DFT results

r2SCAN+D3(BJ) predicts that C₆H₁₆Cu₂N₂O₁₂ [#2] (pressure: 1.5 GPa) has a wavenumber of the lowest-lying optical phonon at the Brillouin zone centre (negative if imaginary) of 69.76 cm-1. HSE06 + spin-orbit coupling gives BeP2 [C2/c] an intrinsic S at T = 900 K (DOS scattering model) of 233 μV/K. HSE06 + spin-orbit coupling gives electrons in Ba2ZnTeO6 [Fm-3m] a max. power factor/τ (T = 300 K) of 2.1 ×10¹⁰ W/(m K² s), a max. power factor/τ (T = 600 K) of 5.8 ×10¹⁰ W/(m K² s) and a max. power factor/τ (T = 900 K) of 10 ×10¹⁰ W/(m K² s). r2SCAN meta-GGA predicts that TiW₅Cr₆ [#71] has an elastic constant C11 of 413 GPa, an elastic constant C12 of 152 GPa, an elastic constant C13 of 224 GPa, an elastic constant C22 of 481 GPa, an elastic constant C23 of 154 GPa and an elastic constant C33 of 413 GPa. r2SCAN meta-GGA gives CaCo5Ge3 [Cmcm] a net spin moment of 0.65 μ_B/atom. r2SCAN meta-GGA gives Cu₂ZnSiTe₂Se₂ [#5] an average longitudinal optical (LO) phonon energy of 27 meV. r2SCAN+rVV10 predicts that LuBiTe₃ [#160] has a lattice thermal conductivity along the most conductive direction at 300 K (dispersion-corrected r2SCAN) of 2.9 W m⁻¹ K⁻¹. DFT (PBEsol) predicts that K2TeS2 [Cmc21] (remark: without LO-TO splitting) has a highest optical phonon frequency at Γ of 311 cm-1. HISS predicts that the (100) surface of SrPd2Au4 [I4/mmm] (3.5 Å film) has an electronic density of states near the Fermi level (within about 0.2 eV) of 0.188 states/eV per atom. DD-r2SCANH predicts that C₆H₂₈N₆S₆Si₂ [#2] has a calculated electronic band gap of 5.78 eV. r2SCAN+rVV10 gives P6₃/m Ba₄Ta₂O₉(10-10)/C2/m Al₂O₃(100) an interface separation energy of 0.499 J m⁻², a shortest nearest-neighbour distance across the interface of 1.93 angstrom and an interface dipole barrier of -2.33 eV. r2SCAN+rVV10 gives Ba5Al2As6 [Pbam] an n-type DOS effective mass of 0.74 m₀, an effective density of states at the conduction band edge at 300 K of 1.6e+19 cm⁻³, an E_CB2 − E_CB1 of 0.00 eV, a mh* of 0.73 m₀, a mdh* of 1.9 m₀ and an effective density of states for holes at T = 300 K of 6.7e+19 cm⁻³.